Computed values

[r2SCAN] cubic Sc-Au-Sn compound ScAu2Sn (space group Fm-3m, cubic): imaginary part of the interband dielectric function at 3 eV = 9.9, imaginary part of the interband dielectric function at 5 eV = 7.7
[r2SCAN] cubic WTeS (space group F-43m, cubic): imaginary part of the interband dielectric function at 3 eV = 7.6, imaginary part of the interband dielectric function at 5 eV = 9.4
[r2SCAN] Ni5AlSi (space group P4/mmm): imaginary part of the interband dielectric function at 0.5 eV = 56, imaginary part of the interband dielectric function at 0.75 eV = 37, imaginary part of the interband dielectric function at 1 eV = 51, imaginary part of the interband dielectric function at 1.25 eV = 49, imaginary part of the interband dielectric function at 1.5 eV = 43, imaginary part of the interband dielectric function at 2 eV = 19
[r2SCAN] tetragonal Ca2Ni3AgAs4 (calcium nickel silver arsenide) (space group P-4m2, tetragonal): imaginary part of the interband dielectric function at 3 eV = 9.4, imaginary part of the interband dielectric function at 5 eV = 7.6